Sb4Te3Se3 [R3m] by r2SCAN+rVV10 -> total magnetic moment 0.00 μB per formula unit